Computed values

r2SCAN shifted to the HSE06 gap run on Na2Sr3CeO6 (C2/m) finished: index of refraction along b at a wavelength of 589 nm = 1.86, refractive index n for 589 nm light polarised nearly normal to the b–c plane = 1.87, index of refraction at 589 nm for light polarized 4° from the c-axis = 1.91
r2SCAN shifted to the HSE06 gap run on β-Pb3V2O8 finished: n∞ = 2.23, electronic dielectric constant = 4.98, n at 589 nm = 2.31, Δn(λ → ∞) = 0.090, double refraction for 589 nm light = 0.108, V-number = 20
r²SCAN run on LaCo2Ga (Pmma) finished: volume = 18 Å^3/atom
r²SCAN run on rock-salt NaH (110) surface, terminated by NaH over NaH finished: out-of-plane displacement of outer hydrogen atoms (positive away from the slab centre) = -0.07 angstrom, out-of-plane displacement of outer sodium atoms (positive away from the slab centre) = -0.14 angstrom
r²SCAN run on monoclinic Cs3GaAs2 (C2/c, #15) finished: mean interatomic distance between gallium and its 2 nearest neighbouring atoms = 2.238 angstrom
r²SCAN run on trigonal NaCu4S4 (P-3m1, #164) finished: Bader partial charge averaged over Na sites = 0.86 e, Bader partial charge averaged over Cu sites = 0.50 e, Bader partial charge averaged over S sites = -0.72 e
HSE run on tungstenite (WS2) (P63/mmc, #194), ruthenium substituting for tungsten finished: luminescence band width at 300 K for capture of an electron by the defect with charge +1 = 0.25 eV
r²SCAN run on orthorhombic Y2Au5Zn3 (Cmc21, #36) finished: orbital-resolved DOS at EF for Y 4d (eV⁻¹ per Y atom) = 0.88, orbital-resolved DOS at EF for Au 5d (eV⁻¹ per Au atom) = 0.066, orbital-resolved DOS at EF for Zn 3d (eV⁻¹ per Zn atom) = 0.007